DFT results

Calculations on EuPd3 [Pm-3m] with r2SCAN meta-GGA yield a shear modulus μ of 40.7 GPa, a Young's modulus of elasticity of 109 GPa, a transverse contraction ratio of 0.34, a density of 10.9 g/cm³, a bulk modulus B of 113 GPa and a universal anisotropic index of 0.60. With r2SCAN+U, we obtain for B2 Co1 O6 Si1 [R-3, no. 148] a shear modulus μ of 111 GPa, a Young's modulus of elasticity of 280 GPa, a transverse contraction ratio of 0.26, a density of 4.12 g/cm³, a bulk modulus B of 188 GPa and a universal anisotropic index of 1.2. Calculations on Al2 Ga1 Y1 [P4/mmm, no. 123] with r2SCAN meta-GGA yield a shear modulus μ of 60.0 GPa, a Young's modulus of elasticity of 143 GPa, a transverse contraction ratio of 0.19, a density of 4.64 g/cm³, a bulk modulus B of 76.9 GPa and a universal anisotropic index of 0.02. With r2SCAN+rVV10, we obtain for Ag1 Al1 P2 S6 [C2, no. 5] a shear modulus μ of 20 GPa and a Young's modulus of elasticity of 51 GPa.